{"compound": "Cr4P3", "space_group": "Cmcm", "method": "r2SCAN", "formation enthalpy [eV atom⁻¹]": -0.50}
{"compound": "PaAgKAsSe2", "space_group": "#63", "method": "r2SCAN", "formation enthalpy [eV atom⁻¹]": -1.15}
{"compound": "PdFeZr4", "space_group": "#124", "method": "r2SCAN", "formation enthalpy [eV atom⁻¹]": -0.24}
{"compound": "InCo4U", "space_group": "#216", "method": "LDA", "formation enthalpy [eV atom⁻¹]": -0.12}
{"compound": "AlCuOSe", "space_group": "#129", "method": "RPA@r2SCAN", "formation enthalpy [eV atom⁻¹]": -1.31}
{"compound": "Ti3GeC2", "space_group": "#194", "method": "BLYP", "formation enthalpy [eV atom⁻¹]": -0.79}
{"compound": "tetragonal cesium superoxide", "space_group": "#139", "method": "r2SCANh", "formation enthalpy [eV atom⁻¹]": -0.94, "experiment": "formation enthalpy -289.5 kJ/mol, or -1 eV/atom (single crystal, 298 K)"}
{"compound": "Cu2NaAgSe2", "space_group": "#164", "method": "r2SCAN", "formation enthalpy [eV atom⁻¹]": -0.44}
{"compound": "cotunnite (lead(II) chloride)", "method": "r2SCAN+rVV10", "formation enthalpy [eV atom⁻¹]": -1.46, "experiment": "formation enthalpy -359 kJ/mol (orthorhombic)"}
{"compound": "Cu4CaP2", "space_group": "#136", "method": "HSE06", "remark": "doubtful: it includes the strain energy of another functional's geometry", "formation enthalpy [eV atom⁻¹]": -0.51}
{"compound": "Ti6Ge2Si", "space_group": "#189", "method": "PBEsol", "formation enthalpy [eV atom⁻¹]": -0.72}
{"compound": "AuCs4Se", "space_group": "#141", "method": "r2SCAN", "formation enthalpy [eV atom⁻¹]": -0.73}
{"compound": "NaCl-type indium arsenide", "method": "r2SCAN", "formation enthalpy [eV atom⁻¹]": -0.15, "experiment": "InAs (F-43m): formation enthalpy -58.6 kJ/mol (298 K)"}
{"compound": "Rh6MoV", "space_group": "#187", "method": "r2SCAN", "formation enthalpy [eV atom⁻¹]": -0.34}
{"compound": "NbCu3S3Se", "space_group": "#160", "method": "r2SCAN+rVV10", "remark": "doubtful: it includes the strain energy of another functional's geometry", "formation enthalpy [eV atom⁻¹]": -0.71}
{"compound": "N2O3 (nitrous anhydride)", "space_group": "#19", "method": "HSE06+D3", "formation enthalpy [eV atom⁻¹]": 0.04}